First-principles data

formula & symmetry & case & functional & surface ionization potential (IP) [eV] \\
\hline
HfMg$_{6}$S$_{8}$ & Fm-3m & (210) surface plane, top layer Mg$_{2}$HfS$_{4}$, then Mg$_{4}$S$_{4}$, from the bulk band edges & r2SCAN meta-GGA & 6.1 \\
alpha-silver difluoride & - & (010) surface plane, top layer F, then Ag, from the bulk band edges & HSE06 hybrid DFT & 9.1 \\
scheelite strontium tungsten oxide & I4$_{1}$/a & (101) surface plane, d$_{slab}$ = 14.8 Å & HSE06 hybrid DFT & 6.9 \\
HgBaKSb & F-43m & (110) surface plane, d$_{slab}$ = 11.6 Å & r2SCAN meta-GGA & 3.0 \\
Au$_{4}$SO$_{4}$Te & P2$_{1}$3 & (210) surface plane & r2SCAN meta-GGA & 6.3 \\
In$_{4}$CdP$_{4}$Se & I-4 & (120) surface plane & r2SCAN+rVV10 & 5.3 \\
InCa$_{3}$P$_{3}$ & Pnma & (001) surface plane, top layer Ca, then Ca and P, from the bulk band edges & r2SCAN meta-GGA & 2.8 \\
CaB$_{2}$C$_{2}$ & I4/mcm & (103) surface plane, top layer BC, then Ca, from the bulk band edges & r2SCAN meta-GGA & 3.8 \\